Calculated properties

DFT (r2SCAN) run on tetragonal ZrRuIrSn [No. 119] finished: ρλ product along the least favorable axis = 131 ×10⁻¹⁶ Ω m²
r²SCAN+rVV10 run on PdGeTe4 [Cmc21] finished: ρλ product along the least favorable axis = 76.2 ×10⁻¹⁶ Ω m²
DFT (r2SCAN) run on monoclinic Ba6Pd3Ag [No. 11] finished: ρλ product along the least favorable axis = 77.0 ×10⁻¹⁶ Ω m²
DFT (r2SCAN) run on tetragonal Sc4MgCo3 [No. 123] finished: ρλ product along the least favorable axis = 30.3 ×10⁻¹⁶ Ω m², degree of spin polarization of the current = 83 %
DFT (r2SCAN) run on monoclinic La8PtAu2 [No. 12] finished: ρλ product along the least favorable axis = 34.4 ×10⁻¹⁶ Ω m²
DFT (r2SCAN) run on monoclinic Y2AgZn2 [No. 12] finished: ρλ product along the least favorable axis = 33.8 ×10⁻¹⁶ Ω m²
DFT (r2SCAN) run on monoclinic Y6Mg2C [No. 12] finished: ρλ product along the least favorable axis = 143 ×10⁻¹⁶ Ω m²
DFT (r2SCAN) run on tetragonal HfNi2Si2 [No. 139] finished: ρλ product along the least favorable axis = 11.8 ×10⁻¹⁶ Ω m²
DFT (r2SCAN) run on CuGe2As3 [Cc] finished: ρλ product along the least favorable axis = 553 ×10⁻¹⁶ Ω m²
DFT (r2SCAN) run on rhombohedral Mn2Co4GaSi [No. 166] finished: ρλ product along the least favorable axis = 17.2 ×10⁻¹⁶ Ω m², degree of spin polarization of the current = 86 %
DFT (r2SCAN) run on tetragonal Sc4Au5Zn [No. 123] finished: ρλ product along the least favorable axis = 22.9 ×10⁻¹⁶ Ω m²
DFT (r2SCAN) run on orthorhombic LaY2Au6 [No. 71] finished: ρλ product along the least favorable axis = 26.2 ×10⁻¹⁶ Ω m²